Simulation summary

compound & space group & functional & remark & result \\
\hline
BeSr$_{2}$Sb$_{2}$ & No. 36 & rMS-RPBEl & - & unit cell volume 661.9 Å³; number of formula units Z 4 \\
Al$_{2}$GaFe$_{3}$ & No. 123 & HSE03 & doubtful: it relaxed to a cell whose proportions differ from the given one's by over 8% & conventional cell volume 81.99 Å³; number of atoms in the cell 6 \\
NiCu4Sn & F-43m & HSE & - & cell volume 322.1 Å³; number of formula units Z 4 \\
Mo$_{3}$Se$_{2}$Te$_{4}$ & No. 156 & rVV10 & - & cell volume V 228.5 Å³; number of formula units Z 1; volume per atom 25.38 Å³ \\
In$_{4}$P$_{2}$AsSb & No. 160 & PET-OMat-S (machine-learned potential) & - & cell volume V (hexagonal axes) 711.1 Å³; number of formula units Z 3; volume per atom 29.63 Å³ \\
InCo$_{2}$Y$_{2}$ & No. 15 & r²SCAN+rVV10 & - & unit cell volume (Z = 4) 399.2 Å³ \\
3C-silicon carbide & No. 216 & PET-OMat-S+D3(BJ) (machine-learned potential) & - & unit cell volume (Z = 4) 82.04 Å³; volume per atom 10.26 Å³ \\
Ni$_{9}$Mn$_{2}$Mo & No. 123 & r²SCAN & - & volume of the unit cell (12 atoms) 136.3 Å³ \\
ZnCu$_{2}$Ni & No. 123 & WC & - & unit cell volume 45.67 Å³; number of formula units Z 1; volume per atom 11.42 Å³ \\
Pt$_{7}$W & No. 225 & HSE12s & - & unit cell volume (32 atoms) 482.0 Å³ \\
LiNbO3 & C2/c & SevenNet-0 (machine-learned potential) & - & cell volume V (40 atoms) 505.2 Å³ \\
V$_{2}$YLaO$_{8}$ & No. 119 & GGA-PBEsol & - & volume of the conventional unit cell (24 atoms) 336.5 Å³ \\
Ag2CdSnS3Se & Cm & HISS & - & unit cell volume (Z = 2) 404.4 Å³; volume per atom 25.28 Å³ \\
Zn$_{2}$MgO$_{3}$ & No. 12 & rigid-ion Morse (force field) & - & conventional cell volume (Z = 4) 221.0 Å³; volume per atom 9.210 Å³ \\
terbium trialuminide & No. 166 & r²SCAN & - & cell volume (hexagonal axes) 1155 Å³; number of atoms in the cell 60 \\
Al3VO7 & R3m & HSE & - & volume of the conventional unit cell (hexagonal axes) 360.3 Å³; number of formula units Z 3 \\
MgIn3O & Pm-3m & GGA-PBEsol & - & conventional cell volume (Z = 1) 109.4 Å³ \\
ZnRbP & No. 64 & r²SCAN+rVV10 & - & cell volume 653.5 Å³; number of atoms in the cell 24 \\
WHfTe$_{4}$ & No. 10 & rev-vdW-DF2 & - & volume of the unit cell 162.2 Å³; number of atoms in the cell 6; volume per atom 27.04 Å³ \\
BiLiCl$_{6}$ & No. 149 & vdW-DF3-opt1 & - & unit cell volume (8 atoms) 190.5 Å³ \\
Ga5Al2P3Sb4 & R3m & vdW-DF2 & - & unit-cell volume (hexagonal axes) 1177 Å³; number of formula units Z 3; volume per atom 28.02 Å³ \\
MgHgTe2 & Pmn21 & rSCAN & - & unit cell volume 277.8 Å³; number of formula units Z 2 \\
Cu$_{2}$Sr$_{2}$Cl$_{7}$ & No. 12 & r²SCAN+rVV10 & - & unit cell volume 630.7 Å³; number of atoms in the cell 22 \\
GaInHgTe$_{4}$ & No. 39 & PET-MAD-S 1.6+D3(BJ) (machine-learned potential) & - & unit cell volume (28 atoms) 929.7 Å³; volume per atom 33.20 Å³ \\
SrPb$_{2}$S$_{3}$ & No. 71 & r²SCAN & - & unit cell volume 324.3 Å³; number of formula units Z 2 \\
In$_{4}$BP$_{5}$ & No. 160 & GGA-PBEsol & - & cell volume (hexagonal axes, 30 atoms) 679.3 Å³ \\
Sc2ZrAl5 & I4/mmm & r²SCAN & - & volume of the unit cell 289.6 Å³; number of atoms in the cell 16; volume per atom 18.10 Å³ \\
CoMnIrSi & No. 216 & GGA-PBE & - & conventional cell volume (Z = 4) 202.2 Å³ \\
K2TlAl3F12 & R-3m & r²SCAN & - & volume of the unit cell (hexagonal axes, Z = 3) 775.4 Å³ \\
CaCo2O6 & P-31m & PET-OMat-S (machine-learned potential) & - & unit cell volume (Z = 1) 103.7 Å³ \\
HfMnLi$_{2}$O$_{4}$ & No. 119 & r²SCAN+U & - & unit cell volume 166.6 Å³; number of atoms in the cell 16 \\
Bi$_{2}$GaAu & No. 123 & GGA-PBEsol & - & volume of the conventional unit cell 94.70 Å³; number of formula units Z 1; volume per atom 23.68 Å³ \\